Calculated properties

Q: What does PBEsol give for BaCaGe4O10 (No. 1) (remark: doubtful: the cell and its end members may not have kept one structure)?
A: The mixing energy relative to CaGe2O5 and BaGe2O5 in the P-1 structure is 9.773 meV atom⁻¹.